Computed values

compound  symmetry  functional  remark  result
Lu$_{3}$ScV$_{4}$Ge$_{4}$  P4mm, #99  r²SCAN  -  density ρ 7.81 g cm⁻³; energy above the convex hull of competing phases 4 meV atom⁻¹; cohesive energy 4.95 eV/atom; electronic DOS g(E$_{F}$) 0.34 per eV per atom
glassy Si$_{19.9}$Ti$_{7.4}$Ca$_{4.6}$B$_{3.5}$O$_{64.5}$  -  r2SCAN+rVV10  a learned potential made the glass  density ρ 2.60 g cm⁻³
Ca$_{4}$MnO$_{5}$  I4/m, #87  r²SCAN  -  density ρ 3.73 g cm⁻³; energy above the convex hull of competing phases 27 meV atom⁻¹; cohesive energy 5.51 eV/atom
Sr$_{4}$NiGe$_{3}$Te$_{4}$O$_{24}$  P312, #149  r²SCAN  -  density ρ 5.23 g cm⁻³; energy above the convex hull of competing phases 0 meV atom⁻¹; cohesive energy 4.69 eV/atom
Cr$_{7}$ReN$_{16}$  P-6m2, #187  r²SCAN  -  density ρ 6.65 g cm⁻³; energy above the convex hull of competing phases 238 meV atom⁻¹; cohesive energy 4.80 eV/atom
Na$_{4}$PdPtSe$_{4}$  Cm, #8  r²SCAN  -  density ρ 5.233 g cm⁻³; average nearest-neighbour interatomic distance 2.677 angstrom; a 10.73 angstrom; b 3.710 angstrom; c 11.31 angstrom; β (conventional cell) 90.34 degrees
PbBi$_{2}$Se$_{4}$  R-3m, #166  rev-vdW-DF2  -  density ρ 7.67 g cm⁻³; energy above the convex hull of competing phases 0 meV atom⁻¹
In$_{3}$GaO$_{6}$  R-3, #148  r²SCAN  -  density ρ 6.94 g cm⁻³; energy above the convex hull of competing phases 20 meV atom⁻¹; cohesive energy 4.60 eV/atom
wolframite-type MgMoO4  P2/c  r²SCAN  -  density ρ 4.69 g cm⁻³; energy above the convex hull of competing phases 6 meV atom⁻¹; cohesive energy 5.60 eV/atom
RbCsAg$_{3}$AuSb$_{2}$  Cm, #8  r²SCAN  -  density ρ 5.401 g cm⁻³; average nearest-neighbour interatomic distance 2.927 angstrom; a 17.98 angstrom; b 5.858 angstrom; c 5.911 angstrom; β (conventional cell) 103.9 degrees
glassy Zr$_{23.5}$Hf$_{15}$O$_{30.8}$N$_{30.8}$  -  r2SCAN+rVV10  a learned potential made the glass  density ρ 7.28 g cm⁻³
MoSi$_{2}$O$_{7}$  Pnc2, #30  r2SCAN+rVV10  -  density ρ 3.02 g cm⁻³; energy above the convex hull of competing phases 72 meV atom⁻¹; cohesive energy 6.16 eV/atom